With r2SCAN+rVV10, we obtain for BiS2 (bismuth disulfide) [C2/m] a monolayer electron affinity of 4.11 eV, a layer thickness between outermost atomic planes of 3.09 Å, a bulk interlayer spacing of 5.26 Å and a distance of closest approach between atoms of different layers of 3.25 Å.